[DFT (r2SCAN)] FrOsF6 (R-3m), +2% biaxial strain in the (10-10) plane: frequency of the lowest Γ-point optical mode (negative values denote imaginary frequencies) = -30.48 cm^-1
[DFT (r2SCAN)] Li₂CuAs (P6₃/mmc, hexagonal), (0001)-oriented surface, Li-terminated, with CuAs beneath: perpendicular relaxation of the outermost lithium atoms away from the slab's central plane = -0.08 Å
[DFT (r2SCAN)] Ag(BF₄)F (P4/n, tetragonal): formation energy = -2.33 eV/atom
[DFT (r2SCAN)] La₂ZrNi₉ (R3̄m, rhombohedral): plasma energy = 2.45 eV, root-mean-square Fermi velocity = 2.17 ×10⁵ m/s, figure of merit ρ0λ = 19.0 ×10⁻¹⁶ Ω m², ħω_p,min = 2.43 eV, plasma frequency along the direction where it is highest = 2.47 eV, ρλ product along the best axis = 18.7 ×10⁻¹⁶ Ω m²
[DFT (PBEsol)] NiAg (Pmma, orthorhombic), FM state: volume = 13.5 A^3/atom
[DFT (r2SCAN)] BeInAlSeS3 (P1): me* = 0.27 m_e
[HSE06+SOC] CdZnSe₂ (Cm, monoclinic), n-type carriers: 900 K Seebeck coefficient when doped to 1e+18 carriers per cubic centimeter = -375 μV K⁻¹, 900 K Seebeck coefficient when doped to 1e+19 carriers per cubic centimeter = -190 μV K⁻¹, 900 K Seebeck coefficient when doped to 1e+20 carriers per cubic centimeter = -64 μV K⁻¹
[HSE06+SOC] BaSrZnP₂ (Cmc2₁, orthorhombic): ratio of a-axis electrical conductivity to relaxation time at 600 K without doping = 3.1e-05 ×10¹⁸ per Ω m s, ratio of a-axis electrical conductivity to relaxation time at 900 K without doping = 0.0040 ×10¹⁸ per Ω m s, intrinsic electrical conductivity in the b direction divided by the relaxation time at 600 K = 6.8e-06 ×10¹⁸ per Ω m s, intrinsic electrical conductivity in the b direction divided by the relaxation time at 900 K = 0.00077 ×10¹⁸ per Ω m s, intrinsic c-axis conductivity per unit relaxation time (σc/τ) at T = 600 K = 9.3e-06 ×10¹⁸ per Ω m s, intrinsic c-axis conductivity per unit relaxation time (σc/τ) at T = 900 K = 0.0014 ×10¹⁸ per Ω m s
[DFT (r2SCAN)] MgBeS₂ (P4̄m2, tetragonal): shear modulus G = 34.2 GPa, tensile modulus = 89.2 GPa, Poisson ratio = 0.30, calculated density = 2.21 g/cm3, hydrostatic bulk modulus = 75.1 GPa, universal elastic anisotropy index = 0.59
[r2SCAN+rVV10] LaYSb2 (R-3m): unscreened Drude plasma energy = 1.62 eV, lowest bulk plasmon energy = 14.27 eV, solar absorptance at zero transmittance = 60 %, daylight transmittance of a 10 nm film = 37 %, energy width ΔE of the hyperbolic window = 0.00 eV, mean interband ε″ (800–2500 nm) = 9.9
[DFT (r2SCAN)] Zr10Al6O (P-31m): Vzz at the Al nucleus = 1.50 ×10²¹ V/m², asymmetry parameter of the electric field gradient at Al = 0.21, abs(CQ) for Al = 5.32 MHz, highest zero-field quadrupole resonance frequency of the Al nuclei = 1.58 MHz, Vzz at the O nucleus = 0.65 ×10²¹ V/m², asymmetry parameter of the electric field gradient at O = 0.00
[DFT (r2SCAN)] Mn₄Co (I4/mmm, tetragonal): volume = 13.5 A^3/atom